AlGa3O4 in C2 by DFT-r2SCAN => volume of the unit cell 212.2 Å³, number of formula units Z 2
Bi<sub>2</sub>NiTiO<sub>6</sub> in Pc by r²SCAN+U => volume of the conventional unit cell 250.6 Å³, number of formula units Z 2
Na3As-type sodium antimonide by r²SCAN+rVV10 => volume of the conventional unit cell (8 atoms) 230.0 Å³, volume per atom 28.75 Å³
Fe<sub>5</sub>Ni<sub>3</sub> in P4/mmm by DFT-r2SCAN => unit cell volume (Z = 1) 90.80 Å³, volume per atom 11.35 Å³
Ru<sub>2</sub>Ta<sub>2</sub>C<sub>3</sub> in P-1 by DFT-r2SCAN => volume of the conventional unit cell 82.61 Å³, number of formula units Z 1, volume per atom 11.80 Å³
PbCdTe2 in P3m1 by PET-OMAD-S (machine-learned potential) => unit cell volume 158.7 Å³, number of formula units Z 1
CaMg<sub>4</sub>Hg in Cmcm by DFT-r2SCAN => volume of the unit cell (24 atoms) 601.7 Å³, volume per atom 25.07 Å³
SrGaSnH in P3m1 by DFT-r2SCAN => unit cell volume (Z = 1) 88.44 Å³
ZnAl<sub>3</sub>O<sub>5</sub> in P2<sub>1</sub>/c by DFT-r2SCAN => cell volume 660.2 Å³, number of formula units Z 8
Zr4FeRh3 in P4/mmm by DFT-r2SCAN => cell volume (8 atoms) 139.3 Å³
Pb<sub>2</sub>Sn<sub>3</sub>HgS<sub>6</sub> in Cm by DFT-HSE06 => unit cell volume (Z = 2) 626.7 Å³
In3GaGe4O14 in R-3m by MACE-MPA-0 (machine-learned potential) => cell volume V (hexagonal axes) 705.6 Å³, number of formula units Z 3, volume per atom 10.69 Å³
Ni2Mo3Cl14 in C2/m by r²SCAN+U+rVV10 => volume of the conventional unit cell (Z = 2) 880.5 Å³
LaPtSi in I4<sub>1</sub>md by DFT-PBE => conventional cell volume 268.1 Å³, number of formula units Z 4
Ga5AlP2As4 in R3 by DFT-r2SCAN => conventional cell volume (hexagonal axes) 788.9 Å³, number of atoms in the cell 36
Rb<sub>2</sub>SeCl<sub>3</sub>I<sub>3</sub> in R3m by DFT-PBEsol => unit cell volume (hexagonal axes) 946.1 Å³, number of atoms in the cell 27, volume per atom 35.04 Å³